{"formula": "tetragonal Ti4NbC4", "sg": "I4/m, No. 87", "xc": "r²SCAN", "superconducting temperature at other mu star (0.10) [K]": 3.2, "superconducting temperature at other mu star (0.16) [K]": 0.80}